First-principles data

DFT-r2SCAN predicts that TiFeGe2 (P4/nmm, no. 129) has a total magnetization of 0.00 μB per formula unit. DFT-r2SCAN gives GdMoN3 (C2/c, no. 15) a total magnetization of 0.00 μB per formula unit. DFT-r2SCAN gives ScB3C3 (Pmm2, no. 25) a total magnetization of 0.00 μB per formula unit. DFT-r2SCAN predicts that SmB5P (P4mm, no. 99) (remark: another spin order may be lower) has a total magnetization of 5.72 μB per formula unit.